PET-MAD-S 1.6 (machine-learned potential) run on Ga₄AlP₂N₂Sb in Imm2 finished: conventional cell volume (20 atoms) = 345.6 Å³